DFT results

Crystal & Symmetry & Theory & Remark & Result \\
\hline
monoclinic CCa3N2Te2 & C2/m, #12 & r²SCAN & - & unit-cell volume (16 atoms) 377.9 Å³ \\
tetragonal nickel hexafluorosilicate & P4/mmm, #123 & DFT-LDA & - & unit-cell volume (8 atoms) 107.9 Å³ \\
trigonal CdMgS2 & P3m1, #156 & LAK & - & unit-cell volume (4 atoms) 98.58 Å³; volume per atom 24.64 Å³ \\
monoclinic CN6SiZr8 & C2/m, #12 & r²SCAN & - & unit-cell volume (32 atoms) 420.1 Å³; volume per atom 13.13 Å³ \\
tetragonal BaFO2Sc & P4/mmm, #123 & GGA-PBEsol & - & unit-cell volume (Z = 1) 70.77 Å³ \\
monoclinic double perovskite NiO6Sr2Te & - & r2SCAN+U & - & unit-cell volume (20 atoms) 248.4 Å³; volume per atom 12.42 Å³ \\
La2Zr2O7 & C2/m & GGA-PBEsol & - & unit-cell volume 393.6 Å³; number of atoms in the cell 22; volume per atom 17.89 Å³ \\
trigonal FeNi2P2 & P3m1, #156 & r²SCAN & - & unit-cell volume 59.45 Å³; number of formula units Z 1 \\
cubic BiPtSc & F-43m, #216 & PET-OMAD-S (machine-learned potential) & - & unit-cell volume 267.2 Å³; number of atoms in the cell 12 \\
monoclinic C8H6S2 & P21/c, #14 & r2SCAN+D3(BJ)-ATM & - & unit-cell volume 370.3 Å³; number of formula units Z 2 \\
monoclinic Al4S3Se & Cm, #8 & DFT-LDA & - & unit-cell volume 346.2 Å³; number of atoms in the cell 16 \\
tetragonal FeNi3 & P4/mmm, #123 & EAM (force field) & not the ground state & unit-cell volume (4 atoms) 44.40 Å³ \\
orthorhombic MoTi3 & Cmcm, #63 & r²SCAN & - & unit-cell volume 265.4 Å³; number of atoms in the cell 16 \\
monoclinic BeN3NpSr & P21/m, #11 & r²SCAN & - & unit-cell volume (Z = 2) 173.6 Å³ \\
tetragonal GaInN2 & P4/mmm, #123 & MACE-MPA-0 (machine-learned potential) & - & unit-cell volume 46.11 Å³; number of formula units Z 1 \\
Re3RuC2 & Pmn21 & r²SCAN & - & unit-cell volume (12 atoms) 136.7 Å³ \\
tetragonal CNV2 & P4/mmm, #123 & GGA-PBE & - & unit-cell volume 35.42 Å³; number of atoms in the cell 4 \\
trigonal GaN2Sc & P3m1, #156 & BLYP & - & unit-cell volume (4 atoms) 55.01 Å³ \\
Sc5MgAl6 & Immm & r²SCAN & - & unit-cell volume (24 atoms) 456.7 Å³; volume per atom 19.03 Å³ \\
Mg3In2O6 & C2/m & r²SCAN & - & unit-cell volume (Z = 2) 248.8 Å³ \\
α-As2BaZn2 & Pnma, #62 & vdW-DF-cx & - & unit-cell volume 451.8 Å³; number of formula units Z 4; volume per atom 22.59 Å³ \\
rhombohedral Al2Ga3P5 & R3m, #160 & SevenNet-l3i5 (machine-learned potential) & - & unit-cell volume (hexagonal axes) 623.6 Å³; number of atoms in the cell 30; volume per atom 20.79 Å³ \\
trigonal CdHg5S2Te4 & P3m1, #156 & Stillinger-Weber (force field) & - & unit-cell volume (Z = 1) 366.7 Å³; volume per atom 30.56 Å³ \\
tetragonal Cu3GaS4 & I-42m, #121 & r²SCAN & - & unit-cell volume 287.0 Å³; number of atoms in the cell 16; volume per atom 17.94 Å³ \\